DFT results

compound, symmetry, functional, result
Er3Ni6Sn5, Immm, DFT (r2SCAN), elastic shear modulus 48 GPa; modulus of elasticity in tension 125 GPa
PdAgZn14, P4/mmm, DFT (r2SCAN), elastic shear modulus 23.6 GPa; modulus of elasticity in tension 65.8 GPa; Poisson's ratio 0.39; ρ_calc 8.27 g/cm3; incompressibility K 101 GPa; universal anisotropy index A^U 0.25
Sc2TiN, Immm, r2SCAN+rVV10, elastic shear modulus 51 GPa; modulus of elasticity in tension 132 GPa
trigonal Cu2AlCrO4, "P-3m1, #164", r2SCAN+U, elastic shear modulus 72.2 GPa; modulus of elasticity in tension 191 GPa; Poisson's ratio 0.32; ρ_calc 5.41 g/cm3; incompressibility K 167 GPa; universal anisotropy index A^U 2.1
trigonal Mg2Mn(CN2)3, "P-3m1, #164", DFT (r2SCAN), elastic shear modulus 31 GPa; modulus of elasticity in tension 84 GPa
monoclinic BaCo2Si2, "P21/c, #14", DFT (r2SCAN), elastic shear modulus 50 GPa; modulus of elasticity in tension 129 GPa
triclinic Tb2CuGe4O12, "P-1, #2", DFT (r2SCAN), elastic shear modulus 43.4 GPa; modulus of elasticity in tension 114 GPa; Poisson's ratio 0.31; ρ_calc 5.68 g/cm3; incompressibility K 94.1 GPa; universal anisotropy index A^U 1.1
cubic Sc4N3, "Pm-3m, #221", DFT (r2SCAN), elastic shear modulus 130 GPa; modulus of elasticity in tension 313 GPa